Q: What does r²SCAN+DMFT at 600 K with a fixed double counting give for Ga8Ni3Co4Li3 (space group Cmmm) (double counting: fixed, bands: r2scan, kelvin: 600)?
A: The percentage of magnetic-ion-derived states at the poorer edge of the DMFT gap Eg, reported as 0 if Eg is zero or set by a wide band is 0.00 %.

Task: estimate the r2SCAN result for ZrMn3Na4Se8 (space group R-3m).
Answer: μ0M 0.43 T and spin polarization at the Fermi level 100 %

Q: What does PBEsol give for Zr3HfGe2N2 (space group P3m1) (at the lattice parameters of HfZr3Sn2N2)?
A: The resistivity ρ at 300 K is 26.2 μΩ-cm.

Task: estimate the EAM (force field) result for Ni4Au2Cu2Ag (space group Cm).
Answer: mean atomic volume 13.3 Å3/atom

Task: estimate the r²SCAN+rVV10 result for PaSc2Cs2Se6 (space group C2/m).
Answer: net magnetization 0.09 μ_B/atom

Q: What does r²SCAN with HSE06 band edges give for O-site F in Mo3Al2O12 (space group Pbcn) (crystallographic site 8d, x/a = 0.24, y/b = 0.18, z/c = 0.49) (remark: further charges may be stable)?
A: The (+1/0) charge transition level above the VBM is 3.67 eV and the (+1/0) charge transition level below the CBM is 1.62 eV.

Q: What does r2SCAN give for CaY4S7 (space group Cm) (at 300 K)?
A: The grain-interior phonon thermal conductivity parallel to a at 100 nm grain size is 1.1 W/mK, the κL along b in a single 100 nm grain is 1.8 W/mK and the single-grain lattice thermal conductivity κl (c axis, 100 nm grain) is 1.0 W/mK.

Task: estimate the r2SCAN result for PtLa2KO5 (space group P4/mbm).
Answer: electric field gradient Vzz at K -2.07 ×10²¹ V/m², η of the EFG at K 0.00, abs(CQ) for K 3.02 MHz, K NQR frequency ν_NQR (highest line) 1.51 MHz, electric field gradient Vzz at La 11.8 ×10²¹ V/m² and η of the EFG at La 0.28